{"compound": "HfSe5", "space_group": "Cmcm", "method": "vdW-DF3-opt2", "unit-cell volume (Z = 4) [Å³]": 616.1, "volume per atom [Å³]": 25.67}
{"compound": "RbBiSe2", "space_group": "R-3m", "method": "MACE-MPA-0 (machine-learned potential)", "unit-cell volume (hexagonal axes, 12 atoms) [Å³]": 397.0}
{"compound": "GaAlAsBi", "space_group": "#156", "method": "LDA", "unit-cell volume [Å³]": 213.7, "number of atoms in the cell": 8}
{"compound": "SrLaAg2Sn2", "space_group": "#164", "method": "HISS+SOC", "unit-cell volume [Å³]": 167.2, "number of formula units Z": 1}
{"compound": "InGa2As3", "space_group": "I-4m2", "method": "PBE+D3(BJ)", "unit-cell volume (Z = 2) [Å³]": 301.1, "volume per atom [Å³]": 25.09}
{"compound": "Ca2CuAuN", "space_group": "#123", "method": "r²SCAN", "unit-cell volume [Å³]": 91.65, "number of formula units Z": 1, "volume per atom [Å³]": 18.33}
{"compound": "Cs7KPd4I24", "space_group": "#121", "method": "HSEsol", "unit-cell volume [Å³]": 2868, "number of formula units Z": 2}
{"compound": "Ba2ZnSeO6", "space_group": "#225", "method": "r²SCAN", "unit-cell volume (Z = 4) [Å³]": 508.0}